Simulation summary

formula & symmetry & theory & result \\
\hline
InGa$_2$Sb$_3$ (indium gallium antimonide) & I-4m2, #119 & PET-MAD-S 1.6+D3(BJ) (machine-learned potential) & unit cell volume (Z = 2) 364.4 Å³ \\
beta-Sn & - & r²SCAN & unit cell volume (4 atoms) 110.3 Å³ \\
alpha-V$_3$S & - & r²SCAN & volume of the conventional unit cell (Z = 8) 399.7 Å³ \\
Be1 F6 Si1 & R-3, #148 & r2SCAN0 & unit cell volume (hexagonal axes, 24 atoms) 215.5 Å³; volume per atom 8.980 Å³ \\
intermetallic SrTiIr & P4/nmm, #129 & PET-OMAD-S (machine-learned potential) & unit cell volume 143.6 Å³; number of formula units Z 2; volume per atom 23.93 Å³ \\
cotunnite SrF$_2$ & - & revPBE+D3(BJ) & unit cell volume (Z = 4) 183.9 Å³; volume per atom 15.33 Å³ \\
As2 Ga1 K1 O7 & P-1, #2 & r²SCAN & cell volume 304.9 Å³; number of formula units Z 2 \\
AgAuS (silver gold sulfide) & Cmcm, #63 & SevenNet-0 (machine-learned potential) & unit-cell volume (12 atoms) 265.4 Å³; volume per atom 22.12 Å³ \\
intermetallic MnNiAl$_2$ & P4/mmm, #123 & r²SCAN & conventional cell volume 50.72 Å³; number of atoms in the cell 4; volume per atom 12.68 Å³ \\
HfTaPdSb$_3$ (hafnium tantalum palladium antimonide) & I2$_1$2$_1$2$_1$, #24 & r2SCAN+SOC & unit-cell volume (24 atoms) 508.9 Å³ \\
intermetallic Ta$_3$WMo$_3$ & R3m, #160 & EAM (force field) & unit-cell volume (hexagonal axes, Z = 3) 348.8 Å³ \\
La2Y2O4I3Br & I4mm & HSE06+D3 & volume of the conventional unit cell 597.0 Å³; number of formula units Z 2 \\
shandite (Ni$_3$Pb$_2$S$_2$) & - & PBE & cell volume V (hexagonal axes) 386.8 Å³; number of formula units Z 3 \\
Fe3Sn & Fm-3m & PBEsol & volume of the unit cell (16 atoms) 206.8 Å³ \\
Sc3GeB & Cmmm & r²SCAN & volume of the conventional unit cell 352.8 Å³; number of formula units Z 4; volume per atom 17.64 Å³ \\
MgTiTa$_2$N$_4$ (magnesium titanium tantalum nitride) & Pmma, #51 & r²SCAN & unit cell volume (Z = 2) 160.2 Å³ \\
Bi1 F1 S1 & P6$_3$mc, #186 & optB88-vdW & cell volume V (Z = 2) 133.7 Å³ \\
KLuO$_2$ (potassium lutetium oxide) & P6$_3$/mmc, #194 & r²SCAN & unit cell volume (Z = 2) 121.6 Å³; volume per atom 15.19 Å³ \\
As1 Ga2 P1 & P-4m2, #115 & PET-MAD-S 1.6 (machine-learned potential) & volume of the conventional unit cell 171.9 Å³; number of atoms in the cell 8 \\
NaCl-type ScBi & - & r2SCAN+rVV10 & unit-cell volume (8 atoms) 214.2 Å³ \\
As1 Sc2 Se1 & I4$_1$/amd, #141 & r²SCAN & volume of the conventional unit cell (Z = 4) 327.4 Å³ \\
InGaN$_2$ (indium gallium nitride) & P3m1, #156 & GFN1-xTB (tight binding) & cell volume (8 atoms) 119.6 Å³ \\
C-type Gd$_2$O$_3$ & - & r2SCAN+D4 & unit-cell volume 1251 Å³; number of atoms in the cell 80 \\
K4PdPtH4 & Cmmm & r²SCAN & cell volume V 410.1 Å³; number of formula units Z 2 \\